Calculated properties

Boltzmann equation in PET-MAD, on a structure that the potential relaxed and DFT didn't gives barium tin fluoride (BaSnF6) (R-3) (temperature: 300) a ratio of coherences' conductivity κC to total lattice thermal conductivity at 300 K (Boltzmann equation, machine-learned force field) of 13 %, a MLIP-BTE ratio of four-phonon to total scattering for heat-conducting modes at T = 300 K of 16 % and a phonon mean free path at 50% cumulative lattice thermal conductivity at 300 K (BTE, machine-learning potential) of 5.4 nm.
Boltzmann equation in PET-MAD, on a structure that the potential relaxed and DFT didn't predicts that PtGeSe (Pmn2_1) (temperature: 300) has a ratio of coherences' conductivity κC to total lattice thermal conductivity at 300 K (Boltzmann equation, machine-learned force field) of 0.0 %, a MLIP-BTE ratio of four-phonon to total scattering for heat-conducting modes at T = 300 K of 3 % and a phonon mean free path at 50% cumulative lattice thermal conductivity at 300 K (BTE, machine-learning potential) of 109.8 nm.
Boltzmann equation in PET-MAD, on a structure that the potential relaxed and DFT didn't predicts that aluminum tantalum oxide (AlTaO4) (I4_1md) (temperature: 300) has a ratio of coherences' conductivity κC to total lattice thermal conductivity at 300 K (Boltzmann equation, machine-learned force field) of 5 %, a MLIP-BTE ratio of four-phonon to total scattering for heat-conducting modes at T = 300 K of 5 % and a phonon mean free path at 50% cumulative lattice thermal conductivity at 300 K (BTE, machine-learning potential) of 32.1 nm.
Boltzmann equation in PET-MAD, on a structure that the potential relaxed and DFT didn't predicts that barium calcium lanthanum antimonide (Ba2CaLaSb3) (P3c1) (temperature: 300) has a ratio of coherences' conductivity κC to total lattice thermal conductivity at 300 K (Boltzmann equation, machine-learned force field) of 39 %, a MLIP-BTE ratio of four-phonon to total scattering for heat-conducting modes at T = 300 K of 12 %, a phonon mean free path at 50% cumulative lattice thermal conductivity at 300 K (BTE, machine-learning potential) of 12.3 nm, an a-axis lattice thermal conductivity at 300 K (BTE, machine-learned potential) of 0.38 W/(m K), a lattice contribution to the thermal conductivity along b at 300 K (Boltzmann transport, ML interatomic potential) of 0.38 W/(m K) and a MLIP-based BTE lattice thermal conductivity along c at 300 K of 0.80 W/(m K).
Boltzmann equation in PET-MAD, on a structure that the potential relaxed and DFT didn't predicts that rubidium lanthanum tungsten oxide (RbLaW2O8) (I-4) (temperature: 300) has a ratio of coherences' conductivity κC to total lattice thermal conductivity at 300 K (Boltzmann equation, machine-learned force field) of 14 %, a MLIP-BTE ratio of four-phonon to total scattering for heat-conducting modes at T = 300 K of 8 % and a phonon mean free path at 50% cumulative lattice thermal conductivity at 300 K (BTE, machine-learning potential) of 13.3 nm.
Boltzmann equation in PET-MAD, on a structure that the potential relaxed and DFT didn't gives sodium lanthanum oxide (NaLaO2) (I4_1/amd) (temperature: 300) a ratio of coherences' conductivity κC to total lattice thermal conductivity at 300 K (Boltzmann equation, machine-learned force field) of 7 %, a MLIP-BTE ratio of four-phonon to total scattering for heat-conducting modes at T = 300 K of 18 % and a phonon mean free path at 50% cumulative lattice thermal conductivity at 300 K (BTE, machine-learning potential) of 30.8 nm.
Boltzmann equation in PET-MAD, on a structure that the potential relaxed and DFT didn't gives RhSbS (P213) (temperature: 300) a ratio of coherences' conductivity κC to total lattice thermal conductivity at 300 K (Boltzmann equation, machine-learned force field) of 0.0 %, a MLIP-BTE ratio of four-phonon to total scattering for heat-conducting modes at T = 300 K of 3 % and a phonon mean free path at 50% cumulative lattice thermal conductivity at 300 K (BTE, machine-learning potential) of 110.2 nm.
Boltzmann equation in PET-MAD, on a structure that the potential relaxed and DFT didn't gives La(CN2)F (Cmcm) (temperature: 300) a ratio of coherences' conductivity κC to total lattice thermal conductivity at 300 K (Boltzmann equation, machine-learned force field) of 13 %, a MLIP-BTE ratio of four-phonon to total scattering for heat-conducting modes at T = 300 K of 13 % and a phonon mean free path at 50% cumulative lattice thermal conductivity at 300 K (BTE, machine-learning potential) of 9.5 nm.